Computed values

Formula & Space group & Case & Theory & Result & measured \\
\hline
spinel cobalt manganite & - & - & r2SCAN+U & cell volume per atom 10.9 Å^3/atom & - \\
niobium gallium boride (Nb₅GaB₂) & I4/mcm, no. 140 & - & r²SCAN & shortest B–B distance 2.01 Å; Nb–B nearest-neighbor distance 2.41 Å; Nb–Ga nearest-neighbor distance 2.70 Å & - \\
Sr₂OI₂ & Ibam, no. 72 & +2% biaxial strain in the (100) plane, other dimensions held & HSEsol+SOC & calculated Eg (direct) 3.928 eV & - \\
AlSe & P63/mmc & at 300 K & r2SCAN+rVV10 & median velocity of phonons carrying heat along the best-conducting direction 2.1 km/s; median phonon scattering time for heat-carrying modes in the direction of best heat conduction 36 ps & - \\
scandium sesquiselenide (Sc₂Se₃) & R3̄c, no. 167 & - & HSE & calculated energy band gap 2.01 eV & Sc2Se3 (Fddd): band gap = 2.13 eV \\
Hf3CO4 & Pnma & (001) surface & r²SCAN & γ_surf 0.92 J m-2 & - \\
intermetallic Pd₈Al & I4/mmm, no. 139 & - & r²SCAN & modulus of rigidity 48.2 GPa; Young's modulus E 133 GPa; ν 0.38; crystallographic density Dx 11 g/cc; modulus of hydrostatic compression 185 GPa; universal anisotropy 2.1 & - \\
intermetallic Ti₂RhPtPb₂ & P6̄m2, no. 187 & on the lattice of Ti2RhPtAl2 & PET-OMat-S (machine-learned potential) & lowest optical phonon frequency at Γ (imaginary shown as negative) 51.10 cm^-1 & - \\